First-principles data

* tetragonal Hf2Sb in I4/mmm, No. 139: r²SCAN volume of the conventional unit cell (12 atoms) 262.1 Å³
* orthorhombic InBN2 in Pmm2, No. 25: r²SCAN+rVV10 cell volume 98.47 Å³, number of formula units Z 2